Formula; Symmetry; System; Theory; Result
C9H9ClO3; P2_1, No. 4; -; r2SCAN+rVV10; "zz component of the Cl electric-field-gradient tensor in its principal axis system 34.5 ×10²¹ V/m²; electric field gradient asymmetry η at the chlorine nucleus 0.10; unsigned quadrupole coupling constant (QCC) of Cl 68.1 MHz; frequency of the uppermost Cl NQR line 34.1 MHz"
SrPdAl3 intermetallic; I4mm, No. 107; (100) surface, 8.7 Å film; r2SCAN meta-GGA; vacuum work function 3.75 eV